Simulation summary

At the r2SCAN+U level, Li16Cu8V7O28(PO4) (space group P1) (element: Li) shows a mean binding energy of the Li of 3.65 eV, a mean voltage for removing all the Li of 3.65 V, a swelling with the Li, against the emptied crystal of 30.1 % and an energy above rivals with all the Li removed of 67 meV per atom.